formula & symmetry & theory & magnetic moment [μB/atom] \\
\hline
H$_{26}$Si$_{14}$C$_{5}$O$_{25}$ & P1 & r2SCAN+rVV10 & 0.00 \\
PoTe$_{2}$ & P-3m1 & r2SCAN+rVV10 & 0.00 \\